{"compound": "ordered Zr0.25Ti0.75Si0.875Ge0.125", "space_group": "#8", "system": "neutral vacant Si site (site 1 of 5), 32-atom supercell", "method": "HSEsol", "DOS within ~0.4 eV of E_F [states/eV per atom]": 0.389}
{"compound": "LiZrNiIn", "space_group": "#215", "method": "DFT-PBEsol", "DOS within ~0.4 eV of E_F [states/eV per atom]": 0.522, "polycrystalline shear modulus in the Voigt-Reuss-Hill approximation [GPa]": 46.04, "E_VRH [GPa]": 118.3, "ω_max(Γ) of the simulation cell [1/cm]": 411.7, "energy relative to the F-43m ordering [meV atom⁻¹]": 186.1, "ν (Hill average)": 0.285}
{"compound": "2H-NbS2", "system": "Ge dopant on a S site, doped with 6.25% germanium", "method": "HSE12s", "DOS within ~0.4 eV of E_F [states/eV per atom]": 0.342}
{"compound": "TaMoIr2", "space_group": "P4/mmm", "system": "Mn substituting for Ir, 1 in 16", "method": "DFT-PBEsol", "DOS within ~0.4 eV of E_F [states/eV per atom]": 0.783, "spin polarization near the Fermi level [%]": -2.79, "net spin magnetisation per cell [μB]": 1.922, "largest atomic spin magnetic moment [μB]": 2.232}
{"compound": "Sc5ZrP6", "space_group": "C2/m", "method": "r2SCAN+SOC", "remark": "doubtful", "DOS within ~0.4 eV of E_F [states/eV per atom]": 0.197}
{"compound": "Ti5Si", "space_group": "#65", "system": "Mo dopant on a Ti site (site 1 of 3), 1 out of 30", "method": "DFT-r2SCAN", "DOS within ~0.4 eV of E_F [states/eV per atom]": 1.206}
{"compound": "Hf8Rh2AgAu", "space_group": "I4/mmm", "system": "-1% biaxial strain in the (110) plane", "method": "DFT-HSE06", "DOS within ~0.4 eV of E_F [states/eV per atom]": 0.444, "strain energy per atom [meV atom⁻¹]": 2.962, "mean in-plane stress σ_∥ (positive = tensile) [GPa]": -2.287}
{"compound": "Y2NiGe3", "space_group": "#191", "system": "-3% isotropic strain within the (11-20) plane", "method": "DFT-r2SCAN", "DOS within ~0.4 eV of E_F [states/eV per atom]": 0.351, "strain energy per atom [meV atom⁻¹]": 23.84, "mean in-plane stress σ_∥ (positive = tensile) [GPa]": -6.686}